Simulation summary

compound  symmetry  method  result
hexagonal yttrium gallium germanide YGa3Ge  P6_3mc, No. 186  r²SCAN  unit cell volume (Z = 2) 217.4 Å³
monoclinic MgGaAlSe2Te2  C2, No. 5  LDA  unit cell volume (Z = 2) 381.9 Å³; volume per atom 27.28 Å³
monoclinic Zn2PCl2  C2/m, No. 12  MACE-MPA-0 (machine-learned potential)  unit cell volume (Z = 4) 429.9 Å³
rhombohedral LaFCl2  R3m, No. 160  MACE-MPA-0+D3(BJ) (machine-learned potential)  unit cell volume (hexagonal axes) 278.8 Å³; number of formula units Z 3; volume per atom 23.23 Å³
hexagonal sodium zinc antimonide NaZnSb  P-6m2, No. 187  PET-MAD-S 1.6 (machine-learned potential)  unit cell volume (3 atoms) 81.35 Å³
trigonal Co-Al-Ni compound Co4Al3Ni3  P3m1, No. 156  PET-OMat-S (machine-learned potential)  unit cell volume 118.7 Å³; number of atoms in the cell 10; volume per atom 11.87 Å³
monoclinic Na2BaSrB2O6  Cm, No. 8  GGA-PBEsol  unit cell volume 307.5 Å³; number of formula units Z 2
tetragonal V-W compound V4W3  I4/mmm, No. 139  r²SCAN  unit cell volume (14 atoms) 200.9 Å³; volume per atom 14.35 Å³
rhombohedral Zr-Pt-In compound Zr2Pt3In2  R-3m, No. 166  HSE  unit cell volume (hexagonal axes) 419.0 Å³; number of atoms in the cell 21; volume per atom 19.95 Å³
tetragonal Nb-Al compound Nb2Al3  P4/m, No. 83  HSE  unit cell volume (Z = 2) 162.6 Å³
tetragonal copper sulfide CuS  P4_2/mmc, No. 131  LDA  unit cell volume 68.32 Å³; number of atoms in the cell 4
rhombohedral YbTlSSe  R3m, No. 160  GGA-PBEsol  unit cell volume (hexagonal axes) 304.1 Å³; number of formula units Z 3
cubic Pb  Fm-3m, No. 225  EAM (force field)  unit cell volume 118.4 Å³; number of atoms in the cell 4; volume per atom 29.60 Å³
hexagonal Ru-Sn-Pb compound RuSnPb7  P-6, No. 174  GGA-PBEsol  unit cell volume 243.5 Å³; number of formula units Z 1
tetragonal Ti-Ta-Al compound TiTa3Al8  P4/mmm, No. 123  r²SCAN  unit cell volume 572.0 Å³; number of atoms in the cell 36
Pb5CdSn2Te8  Cm  r²SCAN  unit cell volume (Z = 2) 1069 Å³
CdSiO3  R-3c  mBEEF  unit cell volume (hexagonal axes) 277.0 Å³; number of formula units Z 6
orthorhombic Ca-La-Ga compound CaLa5Ga6  Cmmm, No. 65  r²SCAN  unit cell volume 634.3 Å³; number of formula units Z 2
tetragonal yttrium ruthenium phosphide YRu2P2  I4/mmm, No. 139  r²SCAN  unit cell volume (10 atoms) 155.8 Å³; volume per atom 15.58 Å³
Mg5Se4Te  R3m  vdW-DF  unit cell volume (hexagonal axes) 889.1 Å³; number of atoms in the cell 30; volume per atom 29.64 Å³
tetragonal Hf-Pd compound Hf2Pd  I4/mmm, No. 139  r2SCAN-L  unit cell volume 116.2 Å³; number of formula units Z 2
monoclinic yttrium tin bismuth sulfide Y4SnBiS2  P2/m, No. 10  vdW-DF3-opt2  unit cell volume (Z = 1) 202.3 Å³; volume per atom 25.29 Å³
monoclinic potassium silver zirconium selenide K2Ag2ZrSe4  C2/m, No. 12  GGA-PBEsol  unit cell volume 441.7 Å³; number of atoms in the cell 18; volume per atom 24.54 Å³
cubic Li-Pd-Cu compound LiPd2Cu  Fm-3m, No. 225  r²SCAN  unit cell volume 209.8 Å³; number of formula units Z 4; volume per atom 13.11 Å³